Compound & experimental value & Functional & Longitudinal speed of sound [km/s] & Transverse speed of sound [km/s] & Debye temperature [K] \\
\hline
beta-pyrochlore CsOs$_{2}$O$_{6}$ & Debye temperature 232 K (β-pyrochlore) & BLYP & 5.65 & 3.31 & 438 \\